* ZrHfSr2F12 (No. 21): HSE06 conventional cell volume 441.5 Å³, number of formula units Z 2
* Gd2ZnIrO6 (P21/c): PBE+U cell volume V (Z = 2) 244.2 Å³
* InAg2Zr (No. 99): HSE06 cell volume V (4 atoms) 79.51 Å³
* RuNi2Pt2Pd (I-4m2): PET-OMat-S (machine-learned potential) unit-cell volume (Z = 4) 329.2 Å³, volume per atom 13.71 Å³
* RbBi2 (Fd-3m): revTPSS conventional cell volume 870.2 Å³, number of formula units Z 8
* Zn2In4Ca (No. 139): PBEsol volume of the unit cell 319.7 Å³, number of atoms in the cell 14, volume per atom 22.84 Å³
* SnCdSe2 (No. 99): rev-vdW-DF2 unit-cell volume (4 atoms) 108.7 Å³
* Sr2Sc2Te5 (Immm): r2SCAN conventional cell volume 1140 Å³, number of atoms in the cell 36
* Li3PS4 (No. 121): r2SCAN cell volume V 312.8 Å³, number of formula units Z 2
* Ga2BaGeS6 (No. 1): HSEsol cell volume V 227.8 Å³, number of atoms in the cell 10
* Mn4N (No. 215): PET-OMat-S (machine-learned potential) unit cell volume 55.79 Å³, number of formula units Z 1
* VW2HfN2 (No. 99): SevenNet-0 (machine-learned potential) cell volume V (Z = 1) 73.46 Å³, volume per atom 12.24 Å³
* Tl4I3Cl (No. 8): rVV10 cell volume V 602.9 Å³, number of formula units Z 2
* Ge2TcO6 (No. 162): r2SCAN volume of the unit cell (9 atoms) 88.29 Å³
* BiAsS4 (No. 88): PBE conventional cell volume 580.6 Å³, number of formula units Z 4
* AlLi5O4 (No. 59): r2SCAN cell volume (20 atoms) 184.8 Å³, volume per atom 9.240 Å³
* Mn4MgSr7Sb4O24 (No. 1): r2SCAN cell volume V 496.8 Å³, number of formula units Z 1
* ZrHfSr2P4 (No. 2): PBEsol unit-cell volume 348.8 Å³, number of atoms in the cell 16
* NbSiC (P4/nmm): r2SCAN cell volume 71.35 Å³, number of formula units Z 2
* MgSnO3 (R3c): HSE06 conventional cell volume (hexagonal axes) 332.5 Å³, number of formula units Z 6
* Ag3CuMg4Sb4 (No. 215): r2SCAN unit-cell volume 266.4 Å³, number of atoms in the cell 12
* LiNbO3-type TaLiO3: MACE-MPA-0 (machine-learned potential) volume of the unit cell (hexagonal axes, Z = 6) 326.0 Å³
* MoNbTi2 (No. 216): PBE conventional cell volume (Z = 4) 269.3 Å³
* Pu2EuH8 (No. 71): r2SCAN conventional cell volume (Z = 2) 231.7 Å³, volume per atom 10.53 Å³
* hexagonal LaKF4 (No. 174): PBEsol unit cell volume (18 atoms) 274.1 Å³
* In3Gd (No. 221): r2SCAN unit cell volume (Z = 1) 99.36 Å³, volume per atom 24.84 Å³
* Sn2La2O7 (No. 11): r2SCAN+rVV10 conventional cell volume (Z = 2) 371.8 Å³, volume per atom 16.90 Å³
* Au2CuGeP2 (No. 7): r2SCAN+rVV10 unit-cell volume 1308 Å³, number of formula units Z 12
* Al4CuIr (No. 97): PBE unit-cell volume 184.8 Å³, number of formula units Z 2, volume per atom 15.40 Å³
* Ga4As3P (P-43m): r2SCAN volume of the conventional unit cell (8 atoms) 176.6 Å³
* monoclinic GaTe (No. 12): PBE+D3(BJ) unit cell volume 708.6 Å³, number of formula units Z 12
* HfSi5C6 (No. 146): CHGNet 0.3.0 (machine-learned potential) unit cell volume (hexagonal axes) 400.4 Å³, number of atoms in the cell 36